Calculated properties

* Pb<sub>3</sub>S<sub>5</sub>Zn<sub>2</sub> in I4/mmm: r2SCAN+rVV10 conventional cell volume (20 atoms) 456.3 Å³
* AlTiW in Fmm2: DFT (PBEsol) cell volume V 563.1 Å³, number of atoms in the cell 36, volume per atom 15.64 Å³
* BiCdSbSn in Cm: DFT (PBEsol) volume of the unit cell (Z = 2) 288.5 Å³
* A15 GaNb<sub>3</sub> in Pm-3n: SevenNet-0 (machine-learned potential) cell volume V 140.3 Å³, number of atoms in the cell 8
* GeLu in Cmcm: r2SCAN+SOC unit-cell volume 167.1 Å³, number of atoms in the cell 8, volume per atom 20.88 Å³
* Zn2RuCl8 in P-1: r2SCAN+rVV10 unit cell volume (Z = 1) 249.5 Å³, volume per atom 22.68 Å³
* ScNbCu4Ga2 in P4/mmm: DFT (PBEsol) unit cell volume 114.1 Å³, number of atoms in the cell 8
* Li<sub>6</sub>O<sub>13</sub> in Pm: r2SCAN meta-GGA unit cell volume 181.8 Å³, number of atoms in the cell 19, volume per atom 9.570 Å³
* FNb<sub>7</sub>S<sub>12</sub> in R3: r2SCAN+rVV10 unit cell volume (hexagonal axes) 2240 Å³, number of formula units Z 6
* CoMo in Pmma: r2SCAN meta-GGA unit cell volume 50.66 Å³, number of formula units Z 2
* Al<sub>5</sub>BaPd<sub>2</sub> in Immm: r2SCAN+rVV10 unit cell volume 314.2 Å³, number of formula units Z 2
* PtRu<sub>3</sub> in Pm-3m: PET-OMat-S (machine-learned potential) volume of the conventional unit cell (Z = 1) 56.66 Å³